Zr₃SnO₈ [#121], hole carriers by HSE06 + spin-orbit coupling → absolute Seebeck coefficient S(T = 300 K) at doping level N = 1e+18 cm⁻³ 680 μV K⁻¹, absolute Seebeck coefficient S(T = 300 K) at doping level N = 1e+19 cm⁻³ 483 μV K⁻¹, absolute Seebeck coefficient S(T = 300 K) at doping level N = 1e+20 cm⁻³ 295 μV K⁻¹, absolute Seebeck coefficient S(T = 300 K) at doping level N = 1e+21 cm⁻³ 163 μV K⁻¹
C₁₂H₁₃NO₃S [#4] by r2SCAN+rVV10 → m_h* (∥ a) 9.5 m_0, hole mass along the b-axis 31 m_0
LaZn2Si2 [I4/mmm] by r2SCAN → bulk resistivity at room temperature 20.8 μΩ cm
Ta3S2 [I4/mmm] by SevenNet-l3i5 (machine-learned potential) (remark: doubtful: it includes the strain energy of another functional's geometry) → E_f -0.69 eV atom⁻¹
BaMnSe₂ [#14] by r2SCAN+rVV10 → single-crystal elastic constant C46 2.4 GPa
TiMo3S6Se2 [Pmm2], neutral S-on-Se antisite, 24-atom cell, from the pure elements by mBEEF (remark: doubtful: it includes the strain energy of another functional's geometry) → energy of formation -0.39 eV
Cs₂LiCr(CN)₆ [#225] by r2SCAN → distance between the nearest carbon and nitrogen atoms 1.16 Å, distance between the nearest chromium and carbon atoms 2.04 Å, distance between the nearest lithium and nitrogen atoms 2.18 Å, distance between the nearest cesium and nitrogen atoms 3.84 Å
HgNbI6 [C2/m] by r2SCAN+rVV10 → m_h* along [101] 0.35 m_0, hole mass along the b-axis 4.1 m_0, m_h* along [10−1] 6.0 m_0